Calculated properties

We ran r2SCAN + spin-orbit coupling on PtCoSc2 in P4/mmm and found that its orbital moment μL of Co for spins parallel to the c axis is 0.038 μB, its orbital moment μL of Pt for spins parallel to the c axis is 0.031 μB, its orbital moment of Co for a-axis magnetisation is 0.044 μB and its orbital moment of Pt for a-axis magnetisation is 0.023 μB.

When Ga2Pd4FeMn in P4/mmm is calculated with r2SCAN + spin-orbit coupling, the orbital moment μL of Pd for spins parallel to the c axis is 0.012 μB and the orbital moment of Pd for a-axis magnetisation is 0.013 μB.

We ran r2SCAN + spin-orbit coupling on Cu4Pd5Co in P4/mmm and found that its orbital moment of Co for a-axis magnetisation is 0.090 μB.

When ZnAuPdMn in I-4m2 is calculated with r2SCAN + spin-orbit coupling, the orbital moment μL of Au for spins parallel to the c axis is 0.026 μB and the orbital moment of Au for a-axis magnetisation is 0.027 μB.

We ran r2SCAN + spin-orbit coupling on GaCo2LaN in Cmcm and found that its orbital moment μL of La for spins parallel to the c axis is -0.001 μB and its orbital moment μL of Co for spins parallel to the c axis is 0.083 μB.

We ran r2SCAN + spin-orbit coupling on Ni2Rh2Zn in C2/m and found that its Ni orbital moment for magnetization along the b axis is 0.042 μB.

We ran r2SCAN + spin-orbit coupling on VCa2BaF8 in P2/m and found that its V orbital moment for magnetization along the b axis is -0.029 μB.

When Y12Fe6Zn in Im-3 is calculated with r2SCAN + spin-orbit coupling, the orbital moment of Y for a-axis magnetisation is -0.003 μB and the orbital moment of Fe for a-axis magnetisation is 0.039 μB.

We ran r2SCAN + spin-orbit coupling on Sn2CrSrF8 in Pmmm and found that its orbital moment of Cr for a-axis magnetisation is -0.039 μB.

We ran r2SCAN + spin-orbit coupling on FeNi in I41/amd and found that its orbital moment μL of Ni for spins parallel to the c axis is 0.049 μB and its orbital moment of Ni for a-axis magnetisation is 0.050 μB.

We ran r2SCAN + spin-orbit coupling on Ni2CoV3 in P4/mmm and found that its orbital moment μL of Ni for spins parallel to the c axis is 0.003 μB and its orbital moment of Ni for a-axis magnetisation is 0.005 μB.

We ran r2SCAN + spin-orbit coupling on Fe2RaSe4 in I4/m and found that its orbital moment μL of Fe for spins parallel to the c axis is 0.065 μB.

We ran r2SCAN + spin-orbit coupling on RhCo2YB in P4/mmm and found that its orbital moment of Co for a-axis magnetisation is 0.049 μB and its orbital moment of B for a-axis magnetisation is 0.001 μB.

When Cr4AlLiTe8 in F-43m is calculated with r2SCAN + spin-orbit coupling, the orbital moment of Al for a-axis magnetisation is 0.003 μB and the orbital moment of Cr for a-axis magnetisation is 0.018 μB.

We ran r2SCAN + spin-orbit coupling on Pt9RhCo2 in P4/mmm and found that its orbital moment μL of Rh for spins parallel to the c axis is 0.004 μB and its orbital moment of Rh for a-axis magnetisation is 0.041 μB.